DFT results

Crystal, Space group, Theory, Result
NbPd₃, No. 194, DFT-r2SCAN, NN Pd–Pd separation 2.73 Å; NN Nb–Pd separation 2.76 Å
AgAu₃Y₂, No. 164, DFT-r2SCAN, NN Ag–Au separation 2.86 Å; NN Y–Au separation 2.93 Å